Calculated properties

[r2SCAN+rVV10, harmonic] monoclinic HgMg2Se3 (#9), element: Hg: upper-to-lower edge frequency ratio of the lowest phonon band gap (r2SCAN, 1 if no gap) = 1.54, zero-point energy (ZPE) calculated with r2SCAN = 30.2 meV atom⁻¹, r²SCAN-calculated S_vib at 298 K = 229.8 J/(mol K), centroid of the Hg-projected phonon DOS calculated with r2SCAN = 59 cm-1, ⟨F⟩_Hg (r²SCAN) = 69 N/m
[r2SCAN, harmonic] rhombohedral Cu3Po3SeTa (#160): upper-to-lower edge frequency ratio of the lowest phonon band gap (r2SCAN, 1 if no gap) = 1.07, zero-point energy (ZPE) calculated with r2SCAN = 22.1 meV atom⁻¹, r²SCAN-calculated S_vib at 298 K = 344.0 J/(mol K)
[r2SCAN, harmonic] tetragonal Hf2Pd3Zn (#99): upper-to-lower edge frequency ratio of the lowest phonon band gap (r2SCAN, 1 if no gap) = 1, zero-point energy (ZPE) calculated with r2SCAN = 23.2 meV atom⁻¹, r²SCAN-calculated S_vib at 298 K = 238.2 J/(mol K)
[r2SCAN, harmonic] tetragonal ordered MgSe0.5S0.5 (#115): upper-to-lower edge frequency ratio of the lowest phonon band gap (r2SCAN, 1 if no gap) = 1.16, zero-point energy (ZPE) calculated with r2SCAN = 40.8 meV atom⁻¹, r²SCAN-calculated S_vib at 298 K = 57.2 J/(mol K)
[r2SCAN, harmonic] epsilon-Ti2N (P42/mnm): upper-to-lower edge frequency ratio of the lowest phonon band gap (r2SCAN, 1 if no gap) = 1.24, zero-point energy (ZPE) calculated with r2SCAN = 67.0 meV atom⁻¹, r²SCAN-calculated S_vib at 298 K = 51.6 J/(mol K)
[r2SCAN, harmonic] Rh2As (Fm-3m): upper-to-lower edge frequency ratio of the lowest phonon band gap (r2SCAN, 1 if no gap) = 1.08, zero-point energy (ZPE) calculated with r2SCAN = 34.0 meV atom⁻¹, r²SCAN-calculated S_vib at 298 K = 91.8 J/(mol K)
[r2SCAN, harmonic] Mg6Ti8N7 (P-3m1): upper-to-lower edge frequency ratio of the lowest phonon band gap (r2SCAN, 1 if no gap) = 1.4, zero-point energy (ZPE) calculated with r2SCAN = 61.6 meV atom⁻¹, r²SCAN-calculated S_vib at 298 K = 399 J/(mol K)
[r2SCAN, harmonic] rhombohedral AlB2BiO6 (#148): upper-to-lower edge frequency ratio of the lowest phonon band gap (r2SCAN, 1 if no gap) = 1.1, zero-point energy (ZPE) calculated with r2SCAN = 100.0 meV atom⁻¹, r²SCAN-calculated S_vib at 298 K = 151 J/(mol K)
[r2SCAN, harmonic] trigonal Mg2O8P2Sr (#147): upper-to-lower edge frequency ratio of the lowest phonon band gap (r2SCAN, 1 if no gap) = 1.06, zero-point energy (ZPE) calculated with r2SCAN = 88.0 meV atom⁻¹, r²SCAN-calculated S_vib at 298 K = 237 J/(mol K)
[r2SCAN, harmonic] TiCu4Ag (F-43m): upper-to-lower edge frequency ratio of the lowest phonon band gap (r2SCAN, 1 if no gap) = 1.07, zero-point energy (ZPE) calculated with r2SCAN = 30.9 meV atom⁻¹, r²SCAN-calculated S_vib at 298 K = 199.8 J/(mol K)
[r2SCAN+D4, harmonic] hexagonal As3S4Si3W2 (#174): upper-to-lower edge frequency ratio of the lowest phonon band gap (r2SCAN, 1 if no gap) = 1.47, zero-point energy (ZPE) calculated with r2SCAN = 50.2 meV atom⁻¹, r²SCAN-calculated S_vib at 298 K = 293 J/(mol K)
[r2SCAN, harmonic] tetragonal Ag2As2O12SiThZn2 (#142): upper-to-lower edge frequency ratio of the lowest phonon band gap (r2SCAN, 1 if no gap) = 1.08, zero-point energy (ZPE) calculated with r2SCAN = 66.9 meV atom⁻¹, r²SCAN-calculated S_vib at 298 K = 444 J/(mol K)
[r2SCAN+rVV10, harmonic] monoclinic Ag2MgS4Si (#7): upper-to-lower edge frequency ratio of the lowest phonon band gap (r2SCAN, 1 if no gap) = 1.32, zero-point energy (ZPE) calculated with r2SCAN = 42.4 meV atom⁻¹, r²SCAN-calculated S_vib at 298 K = 256.0 J/(mol K)
[r2SCAN+rVV10, harmonic] KAgSe2 (P4/mbm), element: Ag: upper-to-lower edge frequency ratio of the lowest phonon band gap (r2SCAN, 1 if no gap) = 1.33, zero-point energy (ZPE) calculated with r2SCAN = 23.2 meV atom⁻¹, r²SCAN-calculated S_vib at 298 K = 167.2 J/(mol K), centroid of the Ag-projected phonon DOS calculated with r2SCAN = 137 cm-1, average spring constant of silver atoms at the r2SCAN level with a dispersion correction = 167 N/m, one-dimensional root-mean-square displacement of silver at 0 K from r2SCAN = 0.044 angstrom
[r2SCAN, harmonic] CsC6 (P6/mmm): upper-to-lower edge frequency ratio of the lowest phonon band gap (r2SCAN, 1 if no gap) = 1, zero-point energy (ZPE) calculated with r2SCAN = 141.9 meV atom⁻¹, r²SCAN-calculated S_vib at 298 K = 93.1 J/(mol K)
[r2SCAN+rVV10, harmonic] trigonal ClI18Pb8Tb18 (#164), element: Cl: upper-to-lower edge frequency ratio of the lowest phonon band gap (r2SCAN, 1 if no gap) = 1, zero-point energy (ZPE) calculated with r2SCAN = 16.8 meV atom⁻¹, r²SCAN-calculated S_vib at 298 K = 2160 J/(mol K), centroid of the Cl-projected phonon DOS calculated with r2SCAN = 128 cm-1, ⟨F⟩_Cl (r²SCAN) = 35 N/m, one-dimensional root-mean-square displacement of chlorine at 0 K from r2SCAN = 0.0625 angstrom
[r2SCAN, harmonic] cubic ordered Mg0.5Zn0.5Ag (#225): upper-to-lower edge frequency ratio of the lowest phonon band gap (r2SCAN, 1 if no gap) = 1.16, zero-point energy (ZPE) calculated with r2SCAN = 24.5 meV atom⁻¹, r²SCAN-calculated S_vib at 298 K = 81.4 J/(mol K)
[r2SCAN, harmonic] hexagonal ordered Zr0.75Ti0.25B2 (#191): upper-to-lower edge frequency ratio of the lowest phonon band gap (r2SCAN, 1 if no gap) = 1.26, zero-point energy (ZPE) calculated with r2SCAN = 93.2 meV atom⁻¹, r²SCAN-calculated S_vib at 298 K = 33.9 J/(mol K)
[harmonic phonons (r2SCAN, with PBEsol+U's Born charges)] monoclinic In2Li2NiO5 (#15): upper-to-lower edge frequency ratio of the lowest phonon band gap (r2SCAN, 1 if no gap) = 1, zero-point energy (ZPE) calculated with r2SCAN = 58.2 meV atom⁻¹, r²SCAN-calculated S_vib at 298 K = 204 J/(mol K), harmonic vibrational heat capacity at 298 K calculated with r2SCAN = 203 J/(mol K), r2SCAN harmonic volumetric specific heat at 298 K = 3.26 MJ/(m³·K)
[r2SCAN, harmonic] tetragonal AuFePd2 (#123): upper-to-lower edge frequency ratio of the lowest phonon band gap (r2SCAN, 1 if no gap) = 1, zero-point energy (ZPE) calculated with r2SCAN = 25.5 meV atom⁻¹, r²SCAN-calculated S_vib at 298 K = 151.6 J/(mol K)
[r2SCAN, harmonic] GaTi3N2 (P63/mmc): upper-to-lower edge frequency ratio of the lowest phonon band gap (r2SCAN, 1 if no gap) = 1.36, zero-point energy (ZPE) calculated with r2SCAN = 63.0 meV atom⁻¹, r²SCAN-calculated S_vib at 298 K = 114.6 J/(mol K)
[r2SCAN, harmonic] 3R-AlCuO2, element: Cu: upper-to-lower edge frequency ratio of the lowest phonon band gap (r2SCAN, 1 if no gap) = 1, zero-point energy (ZPE) calculated with r2SCAN = 78.1 meV atom⁻¹, r²SCAN-calculated S_vib at 298 K = 64.4 J/(mol K), centroid of the Cu-projected phonon DOS calculated with r2SCAN = 174 cm-1, ⟨F⟩_Cu (r²SCAN) = 173 N/m, one-dimensional root-mean-square displacement of copper at 0 K from r2SCAN = 0.0445 angstrom [experiment: standard entropy = 67 J/(mol K) (298 K)]
[r2SCAN, harmonic] triclinic CuNb3O8 (#2): upper-to-lower edge frequency ratio of the lowest phonon band gap (r2SCAN, 1 if no gap) = 1, zero-point energy (ZPE) calculated with r2SCAN = 68.0 meV atom⁻¹, r²SCAN-calculated S_vib at 298 K = 242 J/(mol K)
[r2SCAN, harmonic] Bi2SiO5 (Cmc21): upper-to-lower edge frequency ratio of the lowest phonon band gap (r2SCAN, 1 if no gap) = 1.27, zero-point energy (ZPE) calculated with r2SCAN = 68.2 meV atom⁻¹, r²SCAN-calculated S_vib at 298 K = 183.2 J/(mol K)